DFT results

r2SCAN gives Lu3SbF12 in Pm a total magnetic moment of 0.00 μB per formula unit.